Simulation summary

According to r²SCAN+rVV10, P-6m2 WC(10-10) on R-3m CaCN2(01-12) has a shortest nearest-neighbor distance across the interface of 1.48 Å and a dipole-induced potential shift at the interface of 1.68 eV.
According to r²SCAN, NaPbCuF₆ [P312] has a net magnetic moment μ of 0.00 Bohr magnetons per atom.
At the r²SCAN level, Ba₃Zn₄Si₄ [Immm] shows a mean Bader effective charge Q_B of Ba of 1.22 e, a mean Bader effective charge Q_B of Zn of -0.05 e and a mean Bader effective charge Q_B of Si of -0.87 e.
At the HSE06 level, Ba₂CuF₆ [Cmce] shows a calculated VBM–CBM gap of 4.75 eV.
According to r²SCAN, C in place of Si at the interface of CoSi2(001) on Si(001), sevenfold (1.69×10¹⁴ per cm²) (remark: another sort of site lies lower; the contact is strongly strained; an idealized interface; this method failed its lab check) has an interfacial segregation energy (Si bulk reference) of 0.05 eV, an energy to transfer the dopant from the CoSi₂ interior to the interface of -2.21 eV and a partitioning energy (bulk CoSi₂ minus bulk Si) of 2.26 eV.
According to r²SCAN, Ba₂Tl₃Sn [P3m1] has an elastic shear modulus of 13 GPa and a Young's modulus of 34 GPa.
At the r²SCAN+rVV10 level, Sr₅Bi₃N [I4/mcm] shows an energy above the convex hull of 42 meV/atom, a cohesive energy of the solid of 3.50 eV per atom, a density of 5.95 g/cm^3 and an energy of formation including the spin-orbit interaction of -1.026 eV per atom.
According to r²SCAN, La2Pd3Ga4Sn [P-4m2] has an orbital-resolved DOS at E_F for La 5d (eV⁻¹ per La atom) of 0.88, an orbital-resolved DOS at E_F for La 4f (eV⁻¹ per La atom) of 0.085, an orbital-resolved DOS at E_F for Pd 4d (eV⁻¹ per Pd atom) of 0.22, an orbital-resolved DOS at E_F for Ga 4s (eV⁻¹ per Ga atom) of 0.044, an orbital-resolved DOS at E_F for Ga 4p (eV⁻¹ per Ga atom) of 0.48 and an orbital-resolved DOS at E_F for Sn 5s (eV⁻¹ per Sn atom) of 0.040.